DFT results

crystal	method	cell volume V (Z = 2) [Å³]
wurtzite copper(I) hydride	MACE-MPA-0 (machine-learned potential)	31.83